First-principles data

## NaBS₂O₈ (space group P2/c), conduction-band electrons
HSE06 + spin-orbit coupling results
Seebeck coefficient at 300 K (doping 1e+18 per cm³): -424 μV/K
Seebeck coefficient at 300 K (doping 1e+19 per cm³): -232 μV/K
Seebeck coefficient at 300 K (doping 1e+20 per cm³): -78 μV/K